First-principles data

Q: What does HSE give for YZrN2 in C2/m, No. 12?
A: The volume of the conventional unit cell (Z = 2) is 103.8 Å³.

Q: What does r²SCAN give for TmAgF4 in P21/m, No. 11?
A: The volume of the conventional unit cell (Z = 2) is 150.7 Å³.